Crystal; Symmetry; Case; Theory; Remark; Result
petzite Ag3AuTe2; -; -; DFT-r2SCAN; -; "vibrational entropy at 50 K 86.4 J/(mol K); vibrational entropy at 100 K 168.6 J/(mol K); vibrational entropy at 200 K 265.8 J/(mol K); vibrational entropy at 298 K 324.6 J/(mol K); vibrational entropy at 600 K 428.4 J/(mol K); vibrational entropy at 1000 K 504.6 J/(mol K)"
orthorhombic CuV2Zn; Pmma, #51; -; DFT-r2SCAN; -; "E above hull 5 meV per atom; cohesive energy 3.73 eV per atom; total DOS at the Fermi energy 0.55 per eV per atom; bare Sommerfeld coefficient 5.16 mJ/(mol K²); crystallographic density D_x 7.45 g/cm^3"
VF5; Pnma; -; r²SCAN+rVV10; -; "heat capacity at 50 K and constant volume 29.4 J/(mol K); heat capacity at 100 K and constant volume 59.4 J/(mol K); heat capacity at 200 K and constant volume 96.0 J/(mol K); heat capacity at 298 K and constant volume 115.8 J/(mol K); heat capacity at 600 K and constant volume 138.6 J/(mol K); heat capacity at 1000 K and constant volume 145.2 J/(mol K)"
tetragonal C2CaFe2; I4/mmm, #139; external pressure of 2 GPa; PBEsol+DMFT; -; electronic specific heat coefficient 6.395 mJ/(mol K²)
hexagonal AlCu3Ti2; P6_3/mmc, #194; (10-10) facet, 8.5 Å thick; PBEsol+DMFT; -; electronic specific heat coefficient 47.352 mJ/(mol K²)
amorphous SiAlON (26.9 at.% Si, 11.5 at.% Al, 42.5 at.% O and 19.1 at.% N); -; -; r²SCAN+rVV10; a learned potential made the glass; "vibrational entropy S_vib at 300 K 1.48 k_B per atom; E_ZPE 103 meV per atom"
Sr5Ag4In; P4/mmm; -; DFT-r2SCAN; -; "E above hull 53 meV per atom; cohesive energy 2.58 eV per atom; total DOS at the Fermi energy 0.70 per eV per atom; bare Sommerfeld coefficient 16.5 mJ/(mol K²); crystallographic density D_x 5.38 g/cm^3"
monoclinic AgAmBaS3; C2/m, #12; -; r²SCAN+rVV10; -; "E above hull 21 meV per atom; cohesive energy 4.59 eV per atom; total DOS at the Fermi energy 0.36 per eV per atom; bare Sommerfeld coefficient 5.04 mJ/(mol K²); crystallographic density D_x 6.49 g/cm^3; formation enthalpy with spin-orbit coupling -1.743 eV per atom"